1. BeZnSi<sub>2</sub>P<sub>4</sub> in I-4, No. 82: r²SCAN strongest infrared line 534 cm-1, strongest infrared line's intensity 1328 km/mol, total infrared intensity 2742 km/mol, highest polar longitudinal frequency 575 cm-1
2. Rb<sub>4</sub>CuSi<sub>2</sub>O<sub>7</sub> in P-1, No. 2: r2SCAN and HSE06 strongest infrared line 995 cm-1, strongest infrared line's intensity 1436 km/mol, total infrared intensity 6252 km/mol, highest polar longitudinal frequency 1063 cm-1
3. Cu<sub>2</sub>Fe<sub>2</sub>Ge<sub>4</sub>O<sub>13</sub> in P2<sub>1</sub>/m, No. 11: r2SCAN+U and HSE06 strongest infrared line 705 cm-1, strongest infrared line's intensity 2338 km/mol, total infrared intensity 14141 km/mol, highest polar longitudinal frequency 1027 cm-1
4. La<sub>2</sub>Hf<sub>2</sub>O<sub>5</sub>Se<sub>2</sub> in I4/mmm, No. 139: r²SCAN strongest infrared line 261 cm-1, strongest infrared line's intensity 3547 km/mol, total infrared intensity 12050 km/mol, highest polar longitudinal frequency 961 cm-1
5. Ge2V2O7 in C2/c: r2SCAN+U and HSE06 strongest infrared line 715 cm-1, strongest infrared line's intensity 1592 km/mol, total infrared intensity 8569 km/mol, highest polar longitudinal frequency 956 cm-1
6. Gd<sub>3</sub>(BO<sub>3</sub>)S<sub>3</sub> in P-1, No. 2: r2SCAN and PBEsol strongest infrared line 1300 cm-1, strongest infrared line's intensity 1895 km/mol, total infrared intensity 7681 km/mol, highest polar longitudinal frequency 1334 cm-1
7. Sr<sub>2</sub>Mn<sub>3</sub>O<sub>8</sub> in C2/m, No. 12: r2SCAN+U and HSE06 strongest infrared line 386 cm-1, strongest infrared line's intensity 1698 km/mol, total infrared intensity 11551 km/mol, highest polar longitudinal frequency 718 cm-1
8. HgCd2S3 in Cc: r2SCAN+rVV10 and r2SCAN strongest infrared line 214 cm-1, strongest infrared line's intensity 607 km/mol, total infrared intensity 1902 km/mol, highest polar longitudinal frequency 299 cm-1
9. LaNiBi in F-43m: r²SCAN strongest infrared line 139 cm-1, strongest infrared line's intensity 139 km/mol, total infrared intensity 230 km/mol, highest polar longitudinal frequency 145 cm-1
10. Ba<sub>2</sub>InO<sub>3</sub>F in P4/nmm, No. 129: r²SCAN strongest infrared line 259 cm-1, strongest infrared line's intensity 1114 km/mol, total infrared intensity 3844 km/mol, highest polar longitudinal frequency 633 cm-1